| Formula | Space group | Case | Functional | Result | experimental value |
|---|---|---|---|---|---|
| WGe2 | I4/mmm | - | LDA | bulk modulus K 200 GPa | - |
| SrScHO2 | P4/mmm | - | r2SCAN | formation energy from the elements -2.7 eV/atom | - |
| TiVAs2 | P-3m1 | - | PBEsol | magnetic moment per atom 0.0 μB per atom | - |
| MgHfO3 | C2/m | - | PBE0 | formation energy from the elements -3.2 eV/atom | - |
| Sr3Cr2O8 | C2, no. 5 | - | r²SCAN+U | theoretical density 4.57 g/cm³; formation energy ΔE_cp relative to the most competing phases -23 meV/atom | - |
| cesium lanthanum double tungstate | P-3m1, no. 164 | - | HSE06, on the structure from r²SCAN, of the electrons alone, at long wavelengths | HSE06 refractive index 1.604; HSE06-calculated refractive-index anisotropy Δn 0.032 | - |
| Th2PtGe2 | P-4m2, no. 115 | - | r2SCAN | magnetic moment per atom 0.0 μB per atom | - |
| CsSbN2 | C2/c | - | r2SCAN | formation energy from the elements 0.3 eV/atom | - |
| CsLiCl2 | I-4m2 | - | r²SCAN+rVV10 | volume 27 A^3/atom | - |
| VSO3 | Pnma, no. 62 | - | PBE | theoretical density 3.85 g/cm³; formation energy ΔE_cp relative to the most competing phases 458 meV/atom; cohesive energy of the solid 4.88 eV/atom | - |
| LuIr2In | Fm-3m, no. 225 | - | a learned potential, quasi-harmonic to first order, on a structure that the potential relaxed and DFT didn't | α_L (directional avg., 300 K, ML potential) 8.5 10⁻⁶/K; average coefficient of linear thermal expansion between 300 and 1000 K from a machine-learned interatomic potential 8.8 10⁻⁶/K; average Grüneisen parameter at room temperature from a machine-learning potential 1.97; α_V K_T (300 K, ML potential) 4.55 MPa/K; MLIP-predicted coefficient of thermal expansion α_a at room temperature 8.5 10⁻⁶/K; α_b (300 K, MLIP) 8.5 10⁻⁶/K | - |
| PbZnO2 | P4mm | sheet, 2 layers | LDA | energy of cleavage 0.6 J/m2 | - |
| Na2LiSb | P63/mmc, no. 194 | - | r²SCANh | computed direct gap E_g^dir 1.66 eV; theoretical density 2.83 g/cm³ | - |
| AgCuS | Pnma | - | PBEsol | magnetic moment per atom 0.0 μB per atom | - |
| barium diazenide | P3121, no. 152 | - | rev-vdW-DF2 | formation energy from the elements -0.7 eV/atom | BaN2 (C2/c): formation enthalpy -0.594 eV/atom |
| Li3CuS2 | Ibam, no. 72 | - | the Bethe-Salpeter equation (on r²SCAN's bands) | BSE binding energy of the lowest singlet exciton 0.213 eV; E(first non-dark singlet) − E(S_1) 0.000 meV; ΔE_ST 17.9 meV | - |